Calculated properties

## walstromite (BaCa2Si3O9), (010)-oriented surface, terminated by O (out of SiO) over BaO, Si (out of SiO) and O
r²SCAN results
filled surface states above valence top: 0.64 eV
empty surface states below conduction bottom: 0.99 eV
tensile surface stress averaged over directions: 1.3 N/m

## La-Ag-Zn compound LaAgZn2 in Cmcm, No. 63
r²SCAN results
nearest neighbours (Zn–Zn): 2.52 Å
nearest neighbours (Ag–Zn): 2.82 Å
nearest neighbours (La–Ag): 3.08 Å

## Co-Ni-Ir-Al compound CoNi2IrAl4 in R-3m, No. 166
r²SCAN results
permittivity at 633 nm (ε1): -2.9
permittivity at 633 nm (ε2): 13

## Pb2VO(SeO3)3 in P21/c, No. 14
r2SCAN+U results
site moments (V): 0.74 μB

## Ag2HgGeSe3S in Cm, No. 8
r2SCAN+SOC results
remark: The undoped crystal's own electrons and holes change the coefficient by 10 μV/K or more up to 10¹⁹ per cm³ at 600 K and up to 10²⁰ at 900 K, and the second set's often at heavier doping and lower temperature too. Those values, of which some even have their sign reversed, hang on the gap, and on giving electrons and holes the same relaxation time. r2SCAN usually makes a gap too narrow. HSE06 gives these bands a gap of 0.82 eV
undoped Seebeck coefficient (third, 300 K): -451 μV/K
undoped Seebeck coefficient (third, 600 K): -224 μV/K
undoped Seebeck coefficient (third, 900 K): -157 μV/K

## magnesium selenide (MgSe) in P42/mnm, No. 136
r2SCAN+SOC results
r2SCAN gap with the coupling: 3.28 eV
expt.: MgSe (zinc blende, F-43m): band gap = 4.05 eV (300 K)

## barium iridium oxide Ba2IrO6 in Fm-3m, No. 225, +3% biaxial strain in the (110) plane
HISS results
remark: doubtful: the cell isn't fully relaxed
theoretical band gap: 0.00 eV

## cubic Sc2O3 in Ia-3, Mg on Sc's site next to Zr on Sc's site
HSE06 results
net spin moment (charge +1): 1 μB
net spin moment (charge 0): 0 μB
net spin moment (charge -2): 0 μB

## ZnSnTeO6 in P-31c
r²SCAN results
energy of formation: -1.43 eV/atom

## junction between CdSe0.75Te0.25 and MgS0.4375Te0.5625, (001) orientation, at the in-plane lattice constant of CdS0.5Te0.5
HSE06+SOC results
electron barrier from the first layer into the second: 1.378 eV
hole barrier from the first layer into the second: 0.322 eV
theoretical first layer's gap: 1.178 eV
theoretical second layer's gap: 2.878 eV

## CsTiBr3 in C2/m
r2SCAN+U+rVV10 results
elastic constant (C11): 35.1 GPa
elastic constant (C12): 11.3 GPa
elastic constant (C13): 7.4 GPa
elastic constant (C22): 35.3 GPa
elastic constant (C23): 7.4 GPa
elastic constant (C33): 42.9 GPa

## zinc aluminate spinel, p-type conduction
PBEsol on HSE06 bands results
highest phonon energy: 103 meV

## Pt0.75Ni0.25Te2 in P-3m1, No. 164, disordered solid solution
r2SCAN+rVV10 results
mean nearest neighbour distances (Pt–Te): 2.69 Å
mean nearest neighbour distances (Ni–Te): 2.61 Å

## ThPo2 in P-3m1, temperature: 300
Boltzmann equation in r2SCAN+rVV10 results
remark: relaxed again to a volume 8% larger than its try's
mean lattice thermal conductivity in r2SCAN with dispersion forces at 300 K: 3.16 W/(m K)
lattice thermal conductivity in its worst direction at 300 K by the Boltzmann equation in r2SCAN: 1.06 W/(m K)
ratio of the best direction's lattice thermal conductivity to the worst's at 300 K by the Boltzmann equation in r2SCAN: 3.98
mean width of the phonons, as a share of their frequency, at 300 K by the Boltzmann equation in r2SCAN: 1.04 %
share of the lattice thermal conductivity that is tunnelling between modes at 300 K by the Boltzmann equation in r2SCAN: 0.71 %

## ScB3O6 in C2, No. 5, CB electrons
HSE06+SOC results
highest power factor over relaxation time (300 K): 8.5 ×10¹⁰ W/(m K² s)
highest power factor over relaxation time (600 K): 15 ×10¹⁰ W/(m K² s)
highest power factor over relaxation time (900 K): 20 ×10¹⁰ W/(m K² s)

## Sr3Fe2RuO9 in P-3m1
r2SCAN+U results
remark: has imaginary modes
most imaginary phonon frequency: -99 cm-1